Calculated properties

Compound	Symmetry	Functional	Result
YPdGa	P-6m2	r2SCAN meta-GGA	unit cell volume 60.54 Å³; number of formula units Z 1
thortveitite (Sc2Si2O7)	C2/m, #12	mBEEF	unit cell volume (Z = 2) 257.4 Å³
NaCl-type SrS	-	vdW-DF3-opt2	unit cell volume (Z = 4) 215.2 Å³
In3TiSn2N2	P3m1	r²SCAN+SOC	unit cell volume 157.2 Å³; number of atoms in the cell 8
In2ZrBr6	P4/mnc, #128	DFT (PBE)	unit cell volume (Z = 2) 626.2 Å³
bcc Ta	-	r2SCAN meta-GGA	unit cell volume 36.29 Å³; number of atoms in the cell 2
Fe3Ni4Si	I4/mmm, #139	DFT (PBEsol)	unit cell volume 171.1 Å³; number of atoms in the cell 16; volume per atom 10.70 Å³
La2MnRhSi4	Amm2, #38	r2SCAN meta-GGA	unit cell volume (Z = 2) 306.2 Å³
MgNbPt2	P4/mmm, #123	PET-OMAD-S (machine-learned potential)	unit cell volume (Z = 1) 62.60 Å³
fcc In	-	SevenNet-0 (machine-learned potential)	unit cell volume (4 atoms) 110.6 Å³; volume per atom 27.66 Å³
ScSnTe	P4/nmm, #129	HSE06 hybrid DFT	unit cell volume 150.5 Å³; number of formula units Z 2; volume per atom 25.08 Å³
WMo3Se8	P-6m2, #187	r²SCAN+D4	unit cell volume 252.7 Å³; number of formula units Z 1; volume per atom 21.06 Å³
Pb2CdSn2S5	R-3m, #166	HSE06 hybrid DFT	unit cell volume (hexagonal axes) 732.9 Å³; number of atoms in the cell 30; volume per atom 24.43 Å³
Li2CdSn	F-43m, #216	sX-LDA	unit cell volume (Z = 4) 303.6 Å³; volume per atom 18.97 Å³
Ni3Cr2S6	R-3, #148	r²SCAN+rVV10	unit cell volume (hexagonal axes, Z = 3) 501.6 Å³; volume per atom 15.20 Å³
Mn3SiSe5	P-1	r²SCAN+rVV10	unit cell volume 1554 Å³; number of formula units Z 8